DFT results

According to r2SCAN, Tl₃P₁₁ in Pbcn has a net magnetic moment μ of 0.00 μB/atom.
At the r2SCAN level, IrCu5Al6 in Immm shows a real dielectric function ε_1(633 nm) of -6.9 and an imaginary permittivity ε″ at 633 nm of 29.
At the r2SCAN+SOC level, TiCrLaBaO₆ in F-43m shows an orbital contribution to the Cr magnetic moment with spins oriented along the c axis of -0.024 Bohr magnetons and a Cr orbital moment for magnetization along the a axis of -0.024 Bohr magnetons.
According to r2SCAN on a learned potential's paths, Ca diffusion via vacancies in Ag₅MgCa₁₂ in Immm (path: the easiest) has an E_m of 0.46 eV.